Calculated properties

r2SCAN gives VRh3Zn2 [Cmmm] a formation energy of -0.53 eV per atom. r2SCANh predicts that Rb4NaTa5O15 [Pm] has a formation energy of -2.84 eV per atom. HSE06 predicts that Ge₃Ga₂Se₃Te₃ [#160] (remark: doubtful: it includes the strain energy of another functional's geometry) has a formation energy of -0.23 eV per atom. r2SCAN gives LaCuPF [#129] a formation energy of -2.22 eV per atom. WC gives Mg₃Zn₄S₅Se₂ [#160] (remark: doubtful: it includes the strain energy of another functional's geometry) a formation energy of -1.06 eV per atom. r2SCAN predicts that Sr₃Ga₂TaO₉ [#164] has a formation energy of -2.76 eV per atom. r2SCAN gives Ca₃CuIn₃Sn₂ [#189] a formation energy of -0.54 eV per atom. r2SCAN gives MgCr₃VS₈ [#160] a formation energy of -1.07 eV per atom. r2SCAN gives ScZrZn₁₇ [#160] a formation energy of -0.20 eV per atom. r2SCAN predicts that NiSbSe [P213] has a formation energy of -0.31 eV per atom. vdW-DF-C09 gives TaPtS₄ [#10] (remark: doubtful: it includes the strain energy of another functional's geometry) a formation energy of -0.82 eV per atom. HSE06 predicts that BaCa₃BiTe₂Br [#71] has a formation energy of -1.66 eV per atom. r2SCAN+rVV10 predicts that Cu2Ni [P-3m1] has a formation energy of 0.02 eV per atom. r2SCAN+rVV10 predicts that CuAu2TiSe4 [P-3] has a formation energy of -0.36 eV per atom. r2SCAN+rVV10 gives Mg₄TeSe₂S [#115] a formation energy of -1.37 eV per atom. r2SCAN+rVV10 gives Fr₂AgScBr₆ [#225] a formation energy of -1.74 eV per atom. r2SCAN predicts that Y₂RhIr [#225] has a formation energy of -0.89 eV per atom. SevenNet-l3i5 (machine-learned potential) gives IrAlO₄ [#65] a formation energy of -1.62 eV per atom. PBEsol predicts that Ir₇Zn [#225] has a formation energy of -0.02 eV per atom. PET-MAD-S 1.6 (machine-learned potential) predicts that La₂Zr₂BiPb [#74] has a formation energy of -0.65 eV per atom. r2SCAN predicts that Pb₄CdSe₂Te₃ [#107] has a formation energy of -0.53 eV per atom. r2SCAN predicts that K₃BaCu₇S₆ [#12] has a formation energy of -0.87 eV per atom. vdW-DF-cx predicts that IrAgZn₄Si₂ [#187] has a formation energy of -0.03 eV per atom. r2SCAN gives Ca₂PdAg₃ [#8] a formation energy of -0.37 eV per atom.